{"formula": "ordered Hg₀.₂₅Cd₀.₅Zn₀.₂₅Sb", "sg": "P2₁", "case": "temperature: 600, bands: hse06, carriers: holes, doping: 19", "xc": "AMSET without the carriers' screening of phonons (r2SCAN's bands fitted to HSE06's, with spin-orbit coupling)", "Seebeck coefficient with 10¹⁹ holes per cm³ at 600 K by AMSET [μV/K]": 262, "peak power factor with holes at 600 K by AMSET [μW/(cm K²)]": 26.8, "peak power factor with holes at 600 K by AMSET along the best axis [μW/(cm K²)]": 38.6, "ratio of the best axis's peak power factor with holes at 600 K by AMSET to the worst axis's at that doping": 2.0, "peak figure of merit with holes at 600 K for an assumed lattice": 0.87}
{"formula": "chalcopyrite silver aluminum ditelluride", "case": "temperature: 600, bands: hse06, carriers: holes, doping: 19", "xc": "AMSET without the carriers' screening of phonons (r2SCAN's bands fitted to HSE06's, with spin-orbit coupling)", "Seebeck coefficient with 10¹⁹ holes per cm³ at 600 K by AMSET [μV/K]": 356, "peak power factor with holes at 600 K by AMSET [μW/(cm K²)]": 16.2, "peak power factor with holes at 600 K by AMSET along the best axis [μW/(cm K²)]": 17.0, "ratio of the best axis's peak power factor with holes at 600 K by AMSET to the worst axis's at that doping": 1.2, "peak figure of merit with holes at 600 K for an assumed lattice": 0.54}